Calculated properties

Within r2SCAN, La3Zn11 (#71) is found to have an elastic stiffness constant C11 of 135 GPa, an elastic stiffness constant C12 of 54.0 GPa, an elastic stiffness constant C13 of 34.1 GPa, an elastic stiffness constant C22 of 107 GPa, an elastic stiffness constant C23 of 55.9 GPa and an elastic stiffness constant C33 of 111 GPa.